Calculations on tetragonal Zn$_{15}$Cu$_{4}$Pd (#123) with r2SCAN yield an unscreened Drude ħω_p of 8.24 eV, a smallest eigenvalue of the unscreened plasma frequency tensor of 7.78 eV, an energy of the lowest plasmon mode of 12.41 eV, a LSPR quality factor −ε′/ε″ (λ = 633 nm) of 0.98, a solar absorptance at zero transmittance of 21 % and a fraction of daylight transmitted by a 10-nm-thick film of 20 %.